Simulation summary

With r²SCAN+rVV10, we obtain for C14H12O2 (P-1) an energy above the convex hull of 191 meV/atom, a cohesive energy of 5.19 eV/atom and a crystal density of 1.45 g/cm³.
Calculations on AlSe3Ti (P21/m) with r²SCAN+rVV10 yield a ΔH_f of -1.2 eV/atom.